Calculated properties

crystal & space group & functional & result \\
\hline
CaMgS2 & Cmcm & PET-OMat-S (machine-learned potential) & unit cell volume (16 atoms) 361.8 Å³ \\
Mg2Ti5C3 & R-3m & PBEsol & unit cell volume (hexagonal axes) 423.9 Å³; number of formula units Z 3 \\
Ti4AlSiC2 & P-6m2 & r2SCAN & unit cell volume 106.8 Å³; number of formula units Z 1 \\
Ba2ZrTiO6 & P4mm & r2SCAN & unit cell volume (10 atoms) 139.5 Å³ \\